Calculated properties

With r²SCAN+rVV10, we obtain for the (110) surface of tetragonal SnRb2Te5 (No. 140) (terminated by half a plane of Rb, with Te beneath) a surface energy σ of 0.33 J m-2.
Calculations on monoclinic Si7P8 (No. 12) with HSE06 yield a theoretical direct gap Eg^dir of 0.91 eV, a theoretical density of 2.15 g cm⁻³ and a formation energy with respect to competing phases of 42 meV/atom.
With r2SCAN, we obtain for tetragonal PtMn2Ti3 (No. 123) a theoretical band gap Eg of 0.00 eV.
Calculations on n-type carriers in cation-ordered rock-salt trilithium niobate with HSE06+SOC yield a maximum power factor per unit relaxation time (PF/τ) at 300 K of 10 ×10¹⁰ W/(m K² s), a maximum power factor per unit relaxation time (PF/τ) at 600 K of 21 ×10¹⁰ W/(m K² s) and a maximum power factor per unit relaxation time (PF/τ) at 900 K of 23 ×10¹⁰ W/(m K² s).
Calculations on tetragonal PdNi4Sc5 (No. 123) with r2SCAN yield a plasma frequency ωp of 5.90 eV, a square root of the mean-square Fermi velocity of 5.77 ×10⁵ m/s, a ρ·λ of 8.37 ×10⁻¹⁶ Ω m², a minimum plasma frequency of 5.49 eV, a highest plasma frequency ωp in any direction of 6.09 eV and an electrical resistivity times electron mean free path (ρ·λ) for transport along the best axis of 7.87 ×10⁻¹⁶ Ω m².
Calculations on monoclinic Y2SrSe2S2 (No. 10) (3/3 SL) with PET-MAD-S 1.6+D3(BJ) (machine-learned potential) yield a formation energy of -2.39 eV atom⁻¹.
With r²SCAN+rVV10 with HSE06 band edges, we obtain for P63/mmc InGaO3(0001) on P63/mmc BN(0001) a ΔEv (InGaO3 relative to BN) of -2.79 eV and a ΔEc (InGaO3 relative to BN) of -5.01 eV.
Calculations on Cs2RbMn2F7 (I4/mmm) (at 300 K) with r²SCAN+U yield a median heat-carrier speed in the least thermally conductive direction of 1.6 km s⁻¹ and a median lifetime of heat-carrying phonons along the direction of lowest thermal conductivity of 20 ps.
Calculations on tetragonal AlPd4Sc3 (No. 139) with r2SCAN yield an absorptive part of the interband relative permittivity at 3 eV of 6.3 and an absorptive part of the interband relative permittivity at 5 eV of 12.
With r2SCAN, we obtain for monoclinic ReW3O12 (No. 8) a formation energy of -2.13 eV atom⁻¹.
Calculations on Ba2RhIrGe2 (P-4m2) with r²SCAN+rVV10 (remark: metallic, and in good metals electrons carry most of the heat) yield a B/G ratio of 1.53, a vl of 2.98 km s⁻¹, a shear-wave speed cs of 1.76 km s⁻¹, a vm of 1.95 km s⁻¹, a ΘD of 191 K and a κL,min of 0.39 W/m·K.
Calculations on triclinic C38H32Cl4Si2 (No. 2) with r²SCAN+rVV10 yield an average partial charge on silicon by Bader partitioning of 2.96 e and an average partial charge on chlorine by Bader partitioning of -0.25 e.
Calculations on monoclinic Pd4Ni3Co (No. 12) with r2SCAN yield a ρ × λ (worst axis) of 9.22 ×10⁻¹⁶ Ω m² and a spin polarization of the current of 59 %.
With HSE06, we obtain for a vacancy on the silver sublattice (VAg) in orthorhombic AgTlTe (No. 62) a transition level ε(1-/0) measured from the VBM of 0.00 eV and a transition level ε(1-/0) measured down from the CBM of 1.08 eV.
Calculations on orthorhombic ZnLa3Si2 (No. 62) with r2SCAN yield an elastic constant C44 of 39.3 GPa, an elastic constant C55 of 23.2 GPa and an elastic constant C66 of 40.7 GPa.
Calculations on cubic PbAuEr (No. 216) with r2SCAN yield an absorptive part of the interband relative permittivity at 3 eV of 14 and an absorptive part of the interband relative permittivity at 5 eV of 7.4.